DFT results

Calculations on CTi₂ (P-3m1, #164) with PBEsol yield a unit cell volume (3 atoms) of 38.85 Å³.
With r²SCAN+rVV10, we obtain for Ag₃Se₄Te₂ (C2/m, #12) a unit cell volume (18 atoms) of 449.3 Å³.
With PET-OMat-S (machine-learned potential), we obtain for O₆Pb₂TiZr (P4mm, #99) a unit cell volume of 142.7 Å³, a number of atoms in the cell of 10 and a volume per atom of 14.27 Å³.
Calculations on HKMoO₄ (P2₁2₁2₁, #19) with r2SCAN yield a unit cell volume (28 atoms) of 429.5 Å³.